ordered Hf2Sn0.5Si0.5 in P4/mcc, no. 124; r2SCAN; mean Bader effective charge QB of Hf: 0.81 e; mean Bader effective charge QB of Sn: -1.41 e; mean Bader effective charge QB of Si: -1.83 e
Ca2Ag2F7 in C2/m; r2SCAN; Ag 4d PDOS per atom integrated over occupied states: 9.6; centroid of the occupied Ag 4d PDOS (EF = 0): -2.10 eV; F 2p PDOS per atom integrated over occupied states: 5.7; centroid of the occupied F 2p PDOS (EF = 0): -3.24 eV
Ga1 O2 Sn1 in R-3m, no. 166; r2SCAN; theoretical SOC-corrected band gap: 0.00 eV
Am2 K2 O7 Ra1 in I4/mmm, no. 139; HSE06; theoretical energy gap: 2.86 eV